Calculations on triclinic AuICl₆ (space group #2) with r²SCAN+rVV10 shifted to the HSE06 gap yield a calculated onset–gap separation (E_onset − E_gap) of 0.27 eV, a direct absorption onset at α = 10 μm⁻¹ of 2.21 eV, a coefficient of direct absorption for 589 nm light of 5.4 per μm and an ideal PCE at 0.5 μm absorber thickness (direct transitions only) of 20.5 %.